r2SCAN predicts that Cs2Ag2ZrSe4 (space group #1) has a volume of the unit cell (18 atoms) of 605.5 Å³. HSE06 gives Mg8Au2Cu4AlGa (space group #10) a volume of the unit cell of 272.2 Å³ and a number of atoms in the cell of 16. r²SCAN+rVV10 predicts that LaNI (space group #12) has a volume of the unit cell (Z = 4) of 317.6 Å³. PBEsol predicts that TaHfC (space group #156) has a volume of the unit cell (3 atoms) of 43.80 Å³ and a volume per atom of 14.60 Å³.